{"compound": "wurtzite MnO", "method": "DFT (r2SCAN)", "net moment per formula unit [μB]": 0.00}
{"compound": "ZnSO4", "space_group": "F-43m, cubic", "method": "r²SCAN+rVV10", "magnetic moment [μB per formula unit]": 0.00}
{"compound": "LaPr4Ga", "space_group": "P-3m1", "method": "DFT (r2SCAN)", "remark": "4f moments left out", "total spin moment [μB per formula unit]": 0.00}
{"compound": "Na24LaEr7Br48", "space_group": "P-1, triclinic", "method": "r²SCAN+rVV10", "remark": "4f moments left out", "total spin moment per formula unit [μB]": 0.00}
{"compound": "Heusler Fe2MnSi", "method": "revPBE", "remark": "in its own antiferromagnetic order", "magnetic moment [μB per formula unit]": 0.00}
{"compound": "Ba3LaBi3", "space_group": "R3c, rhombohedral", "method": "hybrid DFT (HSE06)", "total magnetic moment per formula unit [μB]": 0.00}
{"compound": "Np3Zr3Ru4Pb2", "space_group": "P4/mmm, tetragonal", "method": "DFT-PBE", "magnetic moment [μB/formula unit]": 2.48}
{"compound": "Zr36CoAl17C18", "space_group": "Amm2, orthorhombic", "method": "DFT (r2SCAN)", "remark": "the magnetic order is undecided", "magnetic moment [μB/formula unit]": 0.59}
{"compound": "VSiO3", "space_group": "C2/c", "method": "r²SCAN+U", "net moment per formula unit [μB]": 0.00}
{"compound": "Th2Hg", "space_group": "I4/mcm, tetragonal", "method": "r²SCAN+rVV10", "magnetic moment [μB per formula unit]": 0.00}
{"compound": "TaCI", "space_group": "C2/m, monoclinic", "method": "r²SCAN+rVV10", "M_tot [μB per formula unit]": 0.00}
{"compound": "Tl2Mg8Te9", "space_group": "Pm-3m", "method": "r²SCAN+rVV10", "M_tot [μB per formula unit]": 0.00}
{"compound": "Ca3RuInP4", "space_group": "Cc, monoclinic", "method": "DFT (r2SCAN)", "total magnetic moment [μB per formula unit]": 0.00}
{"compound": "KTeO3", "space_group": "I4, tetragonal", "method": "DFT (r2SCAN)", "total spin moment [μB/formula unit]": 0.00}
{"compound": "BeTe", "space_group": "F-43m, cubic", "method": "HSEsol", "magnetic moment [μB/formula unit]": 0.00}
{"compound": "La2PdAg2Bi4", "space_group": "Amm2", "method": "r²SCAN+rVV10", "total spin moment [μB/formula unit]": 0.00}
{"compound": "PNO5", "space_group": "Pmna, orthorhombic", "method": "r²SCAN+rVV10", "total spin moment [μB/formula unit]": 0.00}
{"compound": "VCu7", "space_group": "Fm-3m", "method": "vdW-DF2", "remark": "another spin order may be lower", "total magnetic moment [μB per formula unit]": 2.97}
{"compound": "Sc2Mn2Fe15", "space_group": "R-3m", "method": "DFT (r2SCAN)", "net moment per formula unit [μB]": 44.40}
{"compound": "Cs2NaYbI6", "space_group": "Fm-3m, cubic", "method": "r²SCAN+rVV10", "total spin moment [μB/formula unit]": 0.96}
{"compound": "ThZrMn18Co20", "space_group": "I4/m, tetragonal", "method": "DFT (r2SCAN)", "magnetic moment [μB/formula unit]": 80.02}
{"compound": "NaSr7Al4Nb4O24", "space_group": "P-43m, cubic", "method": "DFT (r2SCAN)", "net magnetic moment [μB per formula unit]": 0.00}
{"compound": "VCl3", "space_group": "C2/m", "method": "HSE06+D3(BJ)", "remark": "another spin order may be lower", "net moment per formula unit [μB]": 2.0}
{"compound": "orthorhombic perovskite CaCrO3", "method": "optPBE-vdW", "remark": "not the ground state", "total spin moment [μB/formula unit]": 2.0}